First-principles data

r2SCAN+rVV10 gives Rb₂AgAuI₆ (P2₁/c) a net magnetization of 0.00 μB per atom.